Computed values

Calculations on monoclinic CaLaCuGaO$_5$ [Cm] with HSE06 yield a theoretical VBM–CBM gap of 3.13 eV. With HSE06, we obtain for monoclinic Tl$_2$BaTcBr$_8$ [P2/m] a theoretical VBM–CBM gap of 1.79 eV. With r2SCAN, we obtain for rhombohedral Sc$_2$FeRu$_3$ [R$\bar{3}$m] a shortest Fe–Ru bond length of 2.52 angstrom and a shortest Sc–Ru bond length of 2.93 angstrom. Calculations on the C$_{N}$–Si$_{Al}$ complex in wurtzite AlN [P6$_3$mc] with HSE06 yield an association energy (E$_F$ = E$_v$ + E$_g$/2, positive means attraction) of 1.24 eV, an association energy (n-type limit, E$_F$ = E$_c$, positive means attraction) of 1.12 eV and an association energy (neutral pair from neutral constituents, positive means attraction) of 5.16 eV. With SCAN+rVV10, we obtain for tetragonal Rb$_2$TeO$_4$ [I4/mmm] an electron effective mass m* of 0.71 mₑ. With r2SCAN, we obtain for the 119Sn Mössbauer spectrum of Ca3Pd2Sn4 [C2/m] a mean IS (vs. CaSnO$_3$ or SnO$_2$) of 2.01 mm/s. With r2SCAN+U+rVV10, we obtain for monoclinic CrI$_2$ [C2/m] a stiffness matrix element C$_{44}$ of 6.5 GPa, a stiffness matrix element C$_{55}$ of 5.7 GPa, a stiffness matrix element C$_{66}$ of 11.5 GPa, a stiffness matrix element C$_{15}$ of 1.6 GPa, a stiffness matrix element C$_{25}$ of -0.7 GPa and a stiffness matrix element C$_{35}$ of 0.7 GPa. Measurements on BeTe (F-43m) find a smallest direct gap of 4.1 eV (zinc blende, 300 K, optical reflection), a band gap of 2.8 eV (zinc blende, 300 K, indirect, optical reflection) and a density of 5.09 g/cm³ (zincblende, calculated density). Calculations on BeTe [F-43m] with HSE06+D3 yield a theoretical E$_g$^dir of 4.42 eV, a bandgap calculated with spin–orbit coupling (SOC) of 2.21 eV, a density ρ of 5.33 g cm⁻³ and an energy relative to competing phases of -451 meV atom⁻¹. Calculations on orthorhombic La$_2$Te$_3$ [Pnma] with r2SCAN+rVV10 yield a bulk elastic modulus of 52 GPa. With PBEsol + spin-orbit coupling, we obtain for cubic BiNiSe [P2$_1$3] an electron-phonon resistivity at 300 K of 45.0 μΩ cm. Calculations on trigonal Sc$_3$Cu$_3$SeS$_5$ [P31m] with PBEsol yield an electron effective mass m* of 0.70 mₑ. With r2SCAN+U, we obtain for TlBaVF6 [P3m1] an E above hull of 0.0 meV atom⁻¹, a density ρ of 6.24 g cm⁻³ and an energy of formation including the spin-orbit interaction of -3.279 eV/atom. With r2SCAN, we obtain for orthorhombic Zn(AsF$_6$)F [Imma] an average vibrational frequency of the zinc atoms of 177 cm⁻¹, an average vibrational frequency of the arsenic atoms of 348 cm⁻¹ and an average vibrational frequency of the fluorine atoms of 343 cm⁻¹. With PBEsol, we obtain for orthorhombic RuAu$_3$ [Cmmm] (fixed RuRh$_3$ cell) a lowest zone-centre optic mode frequency (negative when imaginary) of 95.01 cm⁻¹, an electron-phonon mass enhancement parameter λ of 0.271 and an electronic mean free path ℓ at 300 K of 10.31 nm. With r2SCAN, we obtain for cubic MgCoIrAl [F$\bar{4}$3m] a bulk elastic modulus of 149 GPa. Calculations on elpasolite Rb$_2$NaFeF$_6$ with r2SCAN+U yield a bulk elastic modulus of 48 GPa.